crystal	space group	theory	result
TiTaRu2 intermetallic	P4/mmm	AM05	cell volume V 58.79 Å³; number of formula units Z 1
HfSi2N4	P21	r²SCAN	cell volume V 174.2 Å³; number of atoms in the cell 14; volume per atom 12.44 Å³
Rh4Ru intermetallic	R-3m	PET-OMat-S (machine-learned potential)	cell volume V (hexagonal axes) 209.8 Å³; number of formula units Z 3; volume per atom 13.99 Å³
Cu3SiO4	C2	r2SCANh	cell volume V (Z = 2) 175.0 Å³
epsilon-Cu3Sn	Pmmn	MACE-MPA-0 (machine-learned potential)	cell volume V 115.4 Å³; number of atoms in the cell 8; volume per atom 14.43 Å³
Ti8SiC3	R-3m	GGA-PBEsol	cell volume V (hexagonal axes) 519.7 Å³; number of atoms in the cell 36; volume per atom 14.44 Å³
TlCuMnN2	P-4m2	r²SCAN	cell volume V (5 atoms) 82.29 Å³
Zr2TiNi3PdAs4	Pm	r²SCAN	cell volume V 176.0 Å³; number of formula units Z 1